First-principles data

Na2Fe(PO4)F in Pbcn by r2SCAN+U → unit cell volume (72 atoms) 846.7 Å³
Y2AsBi in P4/mmm by BLYP → unit cell volume (4 atoms) 118.7 Å³, volume per atom 29.68 Å³
K2Sn(BO3)2 in R-3m by r²SCAN → unit cell volume (hexagonal axes, 33 atoms) 412.5 Å³
tin monocarbide (SnC) in P63mc by PET-OMat-S (machine-learned potential) → unit cell volume 262.4 Å³, number of atoms in the cell 16
TiNbMo2N4 in Cm by r²SCAN → volume of the unit cell 162.7 Å³, number of atoms in the cell 16
BaLaBr5 in P21/m by r2SCAN+rVV10 → volume of the conventional unit cell 499.8 Å³, number of formula units Z 2
VGe2 in P6222 by GGA-PBEsol → unit cell volume 127.9 Å³, number of formula units Z 3
TaPt3 in Pm-3m by r²SCAN → cell volume (Z = 1) 62.61 Å³
Cd3SnS2Te2 in P4/mmm by GGA-PBEsol → conventional cell volume (Z = 1) 196.5 Å³
Ca3GaO in Pm-3m by HSE12s → volume of the unit cell 109.9 Å³, number of atoms in the cell 5
TiNbN2 in P4/mmm by GGA-PBEsol → volume of the conventional unit cell 39.84 Å³, number of formula units Z 1
LaAl2Si2 in P-3m1 by r²SCAN → unit cell volume 108.9 Å³, number of formula units Z 1
Ni5B2 in C2/c by r²SCAN → cell volume 253.4 Å³, number of formula units Z 4, volume per atom 9.050 Å³
Nb6AlSn in Pm-3 by LAK → unit cell volume (Z = 1) 150.3 Å³, volume per atom 18.79 Å³
BaCaHfZrO6 in I-4 by GGA-PBEsol → conventional cell volume 273.1 Å³, number of atoms in the cell 20
ordered In0.75Ga0.25P0.75Sb0.25 in Pm by GGA-PBEsol → cell volume (8 atoms) 209.3 Å³